{"compound": "NbZrSi₂", "space_group": "Pmc2₁, #26", "method": "DFT-PBEsol", "unit cell volume [Å³]": 129.2, "number of atoms in the cell": 8}
{"compound": "Cu₂LuTmO₂Se₂", "space_group": "P4mm, #99", "method": "DFT-r2SCAN", "unit cell volume (8 atoms) [Å³]": 126.3}
{"compound": "LaMoO4Cl", "space_group": "Pc", "method": "DFT-r2SCAN", "unit cell volume (Z = 4) [Å³]": 450.5}
{"compound": "Tl₁₄Ni₆CoZr₉", "space_group": "Fm-3m, #225", "method": "DFT-PBE", "unit cell volume [Å³]": 2521, "number of formula units Z": 4}
{"compound": "SnSe2", "space_group": "Fd-3m", "method": "rSCAN", "unit cell volume [Å³]": 1307, "number of atoms in the cell": 48}
{"compound": "MgAl2O4", "space_group": "Imma", "method": "r2SCANh", "unit cell volume (28 atoms) [Å³]": 257.6}
{"compound": "Li3LuO3", "space_group": "R-3", "method": "HSEsol", "unit cell volume (hexagonal axes, 42 atoms) [Å³]": 430.5}
{"compound": "Zr₂RuN", "space_group": "Immm, #71", "method": "DFT-r2SCAN", "unit cell volume [Å³]": 130.5, "number of formula units Z": 2}